* KTl3F4 (P4mm): G0W0 with spin-orbit coupling calculated energy gap 4.6 eV
* trigonal GeSi3 (P3m1): PBE calculated energy gap 0.4 eV
* orthorhombic SiOS (Cmc2_1): r2SCAN+rVV10 calculated energy gap 4.1 eV
* BaPb2As2 (P-3m1): PBE calculated energy gap 0.2 eV
* tetragonal MgLi2GeS4 (I-4): HSE06 calculated energy gap 4.1 eV
* Ge2ICl3 (Cm): r2SCAN calculated energy gap 1.1 eV
* BaCaGe (Pnma): DD-r2SCANH with spin-orbit coupling calculated energy gap 0.7 eV
* monoclinic MoSe3 (P2_1/m): HSE06 calculated energy gap 0.0 eV